Simulation summary

Task: estimate the DFT-r2SCAN result for Gd₂SbO₂ [I4/mmm, no. 139].
Answer: net magnetic moment μ 2.8 Bohr magnetons per atom

Q: What does DFT-r2SCAN give for Hf₃O₄ (hafnium oxide) [C2/c, no. 15]?
A: The net magnetic moment μ is 0.0 Bohr magnetons per atom.

Task: estimate the DFT-r2SCAN result for VMnRu2 [P4/mmm].
Answer: net magnetic moment μ 1.0 Bohr magnetons per atom

Task: estimate the DFT-r2SCAN result for Fe₃Se₈ (iron selenide) [R3̄, no. 148].
Answer: net magnetic moment μ 0.3 Bohr magnetons per atom

Q: What does DFT-r2SCAN give for ScMnCu₄Zn₂ intermetallic [P4/mmm, no. 123]?
A: The net magnetic moment μ is 0.0 Bohr magnetons per atom.

Q: What does DFT-r2SCAN give for CrTiN2 [R-3m]?
A: The net magnetic moment μ is 0.5 Bohr magnetons per atom.

Task: estimate the DFT-r2SCAN result for Ce₅Cu₁₉P₁₂ (cerium copper phosphide) [P31m, no. 157].
Answer: net magnetic moment μ 0.0 Bohr magnetons per atom

Q: What does DFT-PBEsol give for Nb₅Ga₂C₄ (niobium gallium carbide) [P6₃/mmc, no. 194]?
A: The net magnetic moment μ is 0.0 Bohr magnetons per atom.